DFT results

Mg2GeO4 [Cmc21], (130) face | DFT (r2SCAN) | surface ionization energy: 5.89 eV
Fe2P2O7 [P-1], (010) face, top layer 2 O, then Fe, from the bulk band edges | hybrid DFT (HSE06) | surface ionization energy: 5.88 eV
CrSrO3 [P4/mmm], (101) face | DFT (r2SCAN) | surface ionization energy: 4.31 eV
Li2KBO3 [Pnma], (010) face, top layer Li, then O, from the bulk band edges | DFT (r2SCAN) | surface ionization energy: 5.05 eV
SnZrSe4 [Cmc21], 2D sheet, N = 2 layers | DFT (LDA) | surface ionization energy: 5.04 eV
U2PdS4 [Fdd2], (011) face, top layer S, then S and U, from the bulk band edges | DFT (r2SCAN) | surface ionization energy: 4.95 eV
C4H14Br4N2Pb [P-1], (001) face, top layer 2 Br, then 2 Pb, 2 Br, 2 H, 2 H and N, from the bulk band edges | r²SCAN+rVV10 | surface ionization energy: 6.18 eV
rock-salt LiBr [Fm-3m], (100) surface | DFT (r2SCAN) | surface ionization energy: 6.93 eV
Sn2Sr3O7 [Cmcm], (111) face, top layer O, then 2 Sr, from the bulk band edges | DFT (r2SCAN) | surface ionization energy: 4.86 eV
Y2MnO8As [I-4m2], (310) face, top layer O, then O, O, YMn and O, from the bulk band edges | r²SCAN+U | surface ionization energy: 7.13 eV
perovskite TmLaO3, (001) face, top layer 2 O, then O, from the bulk band edges | DFT (r2SCAN) (remark: 4f levels left out) | surface ionization energy: 5.66 eV
CdI2 [P-3m1], 2D sheet, N = 4 layers | rVV10 | surface ionization energy: 6.35 eV
ordered Sr0.8Ca0.2Te [I4/mmm], (110) face, top layer Sr4CaTe5, then Sr4CaTe5, from the bulk band edges | hybrid DFT (HSE06) | surface ionization energy: 4.86 eV
CuSeO4·5H2O [P-1], (001) face, top layer half a plane of Cu, then O, from the bulk band edges | r²SCAN+rVV10 | surface ionization energy: 6.51 eV
In5NP3As [Cm], (010) face, 6.1 Å thick film | DFT (r2SCAN) | surface ionization energy: 5.28 eV
Zn2Ge3O8 [C2/m], (100) face, top layer Zn, then 4 O, from the bulk band edges | DFT (r2SCAN) | surface ionization energy: 6.56 eV
double perovskite IrInSr2O6, (011) face, top layer O, then Sr, from the bulk band edges | DFT (r2SCAN) | surface ionization energy: 4.56 eV
CaGeO3 perovskite [Pnma], (120) surface | DFT (r2SCAN) | surface ionization energy: 6.84 eV
BaPt(PO4)2 [C2/m], (110) surface, ending in O over P, O and 2 O, from the bulk band edges | DFT (r2SCAN) | surface ionization energy: 8.63 eV
CsCl-type SrS, (111) face, top layer half a plane of Sr, then S, from the bulk band edges | DFT (r2SCAN) | surface ionization energy: 3.76 eV
Sr2V3O8 [C2/m], (31-1) surface, ending in O over O and V, from the bulk band edges | r²SCAN+U | surface ionization energy: 4.71 eV
TlGeTe2 [P21/c], (011) face | r²SCAN+rVV10 | surface ionization energy: 4.69 eV
CaFeOSe [Cmc21], (110) surface, ending in CaSe over CaSe, from the bulk band edges | hybrid DFT (HSE06) | surface ionization energy: 5.09 eV
MoLa6O12 [R-3], (0001) face, top layer 3 O, then 3 O and 3 La, from the bulk band edges | DFT (r2SCAN) | surface ionization energy: 5.70 eV
KEr(SO4)2 [P21/c], (010) surface, ending in O over K, from the bulk band edges | hybrid DFT (HSE06) (remark: 4f levels left out) | surface ionization energy: 7.98 eV
Bi2SrO4 [R-3m], (0001) face | r²SCAN+rVV10 | surface ionization energy: 4.68 eV
ordered Sr0.5Ca0.5F2 [R-3m], (01-12) face, top layer 2 F, then SrCa, from the bulk band edges | DFT (r2SCAN) | surface ionization energy: 8.24 eV
ReBaF6 [R-3m], (11-20) face, 7.5 Å thick film | r²SCAN+rVV10 | surface ionization energy: 6.09 eV
gamma-V2Cu2O7, (001) face, top layer half a plane of Cu, then O, 2 O and V, from the bulk band edges | hybrid DFT (HSE06) | surface ionization energy: 7.91 eV
GaInAg2Te2Se2 [C2], (11-1) face, top layer Te, then Ga, from the bulk band edges | r²SCAN+rVV10 | surface ionization energy: 5.45 eV
ordered Hg0.5Cd0.5Se [Cm], (010) face, top layer HgCdSe2, then HgCdSe2, from the bulk band edges | hybrid DFT (HSE06) | surface ionization energy: 5.97 eV
sulvanite-type VCu3Te4, (100) face | r²SCAN+rVV10 | surface ionization energy: 4.40 eV